Computed values

According to HSE06 + spin-orbit coupling, the In$_{0.1875}$Al$_{0.6875}$Ga$_{0.125}$N/gallium nitride heterojunction, strained to ZnO (0001) (remark: this method failed a lab check: barrier for holes) has a hole barrier from the first layer into the second of -0.368 eV.
At the HSE06 + spin-orbit coupling level, GaN/In0.25Al0.3125Ga0.4375N on GaN(10−10) (remark: this method failed a lab check: barrier for holes) shows a hole barrier from the first layer into the second of 0.0721 eV.
At the HSE06 + spin-orbit coupling level, Si0.5Ge0.5/Si0.375Ge0.625 on Si0.5Ge0.5(001) shows a hole barrier from the first layer into the second of -0.134 eV, a calculated first layer's gap of 0.968 eV and a calculated second layer's gap of 0.936 eV.
According to HSE06 + spin-orbit coupling, ZnO/Cd0.0625Zn0.9375O on ZnO(0001) (remark: this method failed a lab check: barrier for holes) has a hole barrier from the first layer into the second of -0.0395 eV.
According to HSE06 + spin-orbit coupling, the zinc oxide/Cd$_{x}$Zn$_{1-x}$O (x = 0.25) heterojunction, strained to Cd$_{0.25}$Zn$_{0.75}$O (10$\bar{1}$0) (remark: this method failed a lab check: barrier for holes) has a hole barrier from the first layer into the second of -0.0319 eV.